{"formula": "orthorhombic Ba₅P₉", "sg": "Fdd2, no. 43", "xc": "r²SCAN+rVV10", "reflectivity at 450 nm [%]": 32, "reflectivity at 550 nm [%]": 31, "reflectivity at 633 nm [%]": 27, "reflectivity at 650 nm [%]": 27}
{"formula": "tetragonal Zn₂SnSiN₄", "sg": "I4̄, no. 82", "case": "at 300 K", "xc": "r²SCAN", "wavenumber below which modes carry 50% of the heat in a polycrystal with 100 nm grains [cm^-1]": 97, "wavenumber below which modes carry 90% of the heat in a polycrystal with 100 nm grains [cm^-1]": 160}
{"formula": "BaSr2MgSi2O8", "sg": "P-3m1", "case": "Sr vacancy", "xc": "HSE06", "remark": "further charges may be stable", "E(−/2−) - E_VBM [eV]": 0.96, "E_CBM - E(−/2−) [eV]": 5.70}
{"formula": "Pmn21 WTe2(001) on I-42d CuGaTe2(103)", "xc": "r²SCAN+rVV10", "minimum atom–atom distance between film and substrate [Å]": 2.60, "interface dipole Δ [eV]": -0.17}
{"formula": "orthorhombic SnVS₃", "sg": "Pnma, no. 62", "case": "Mössbauer signal from 119Sn nuclei", "xc": "r²SCAN+rVV10", "isomeric shift of Sn referred to CaSnO₃ or SnO₂ [mm/s]": 2.97, "Sn quadrupole splitting [mm/s]": -0.68, "EFG tensor eigenvalue V_zz for Sn [×10²¹ V/m²]": 7.26, "Sn quadrupolar asymmetry parameter η_Q": 0.93}
{"formula": "orthorhombic YbPdSb", "sg": "Pnma, no. 62", "xc": "r²SCAN", "occupied Sb 5s band center relative to the Fermi level [eV]": -9.97, "Sb 5p PDOS per atom integrated over occupied states": 3.5, "occupied Sb 5p band center relative to the Fermi level [eV]": -3.19}
{"formula": "triclinic Ba₂Ag₂Se₃", "sg": "P1̄, no. 2", "case": "substitutional Ni on the Ag site (Ni(Ag)) (site 2 of 2), 1 in 8", "xc": "HSE06", "energy of substitution [eV]": 0.06}
{"formula": "RhNi7", "sg": "Fm-3m", "xc": "r²SCAN", "bulk modulus K [GPa]": 223}
{"formula": "GeSeS", "sg": "P21/c", "xc": "r²SCAN and r²SCAN+rVV10", "highest polar longitudinal optical phonon frequency [cm^-1]": 405}
{"formula": "tetragonal Pd₄Ag₃Bi", "sg": "I4/mmm, no. 139", "xc": "HSE06", "theoretical E_g^SOC [eV]": 0.00}
{"formula": "Ni5Zn2Al", "sg": "I4/mmm", "xc": "r²SCAN", "EFG tensor eigenvalue V_zz for Zn [×10²¹ V/m²]": -1.06, "Zn quadrupolar asymmetry parameter η_Q": 0.00, "Zn quadrupolar coupling constant C_Q (absolute value) [MHz]": 3.13, "highest NQR transition frequency for Zn [MHz]": 0.940, "EFG tensor eigenvalue V_zz for Al [×10²¹ V/m²]": -0.09, "Al quadrupolar asymmetry parameter η_Q": 0.00}
{"formula": "triclinic CsGaBr₃", "sg": "P1̄, no. 2", "xc": "GGA-PBEsol", "direction-averaged optical dielectric constant": 3.130, "n_∞ (orientational average)": 1.769}